First-principles data

| Compound | Space group | Functional | Result |
|---|---|---|---|
| trigonal As1 F6 Ni1 Rb1 | P3 | r²SCAN | volume of the conventional unit cell 152.8 Å³; number of atoms in the cell 9; volume per atom 16.98 Å³ |
| orthorhombic strontium orthoborate | Pnnm | r²SCAN | volume of the conventional unit cell (22 atoms) 319.9 Å³ |
| rhombohedral C6 Mg1 N6 O6 Sr2 | R-3 | r²SCAN+D3(BJ)-ATM | volume of the conventional unit cell (hexagonal axes, 63 atoms) 659.4 Å³; volume per atom 10.47 Å³ |
| tetragonal Al4 Cu1 Ta1 | P4/mmm | r²SCAN+SOC | volume of the conventional unit cell (Z = 1) 106.7 Å³ |
| tetragonal N1 Ta2 Zr1 | P4/nmm | r²SCAN | volume of the conventional unit cell (Z = 2) 123.4 Å³ |
| Nb3Pd2 | I4/mmm | r²SCAN | volume of the conventional unit cell 165.1 Å³; number of formula units Z 2 |
| tetragonal Al1 Mo1 W1 | I4mm | GGA-PBEsol | volume of the conventional unit cell 91.89 Å³; number of formula units Z 2 |
| orthorhombic O7 P2 Pd1 Zn1 | Imma | r²SCAN | volume of the conventional unit cell (44 atoms) 484.4 Å³ |
| rock-salt magnesium selenide | Fm-3m | GGA-PBEsol | volume of the conventional unit cell 161.7 Å³; number of formula units Z 4; volume per atom 20.21 Å³ |
| trigonal C2 Cs1 K1 Pd1 | P3m1 | r²SCAN | volume of the conventional unit cell 135.2 Å³; number of atoms in the cell 5 |
| c-boron nitride | - | TPSS | volume of the conventional unit cell 47.65 Å³; number of formula units Z 4 |
| TiTaSi4 | P21/m | GGA-PBEsol | volume of the conventional unit cell 171.6 Å³; number of atoms in the cell 12; volume per atom 14.30 Å³ |
| rhombohedral ordered Cd0.4Zn0.6S0.6Se0.4 | R3m | LDA | volume of the conventional unit cell (hexagonal axes, 30 atoms) 659.4 Å³ |
| Ba2Sc2O5 | P4/mmm | GGA-PBEsol | volume of the conventional unit cell 138.0 Å³; number of formula units Z 1 |
| SnC3 | P-6m2 | PBE+D3(BJ) | volume of the conventional unit cell (Z = 1) 62.29 Å³ |
| chalcopyrite AgAlS2 | I-42d | GGA-PBEsol | volume of the conventional unit cell (16 atoms) 330.8 Å³; volume per atom 20.67 Å³ |